DFT results

Formula; Symmetry; Method; Cell volume V (8 atoms) [Å³]; Volume per atom [Å³]
KSe; P63/mmc, #194; Hartree-Fock; 313.8; 39.22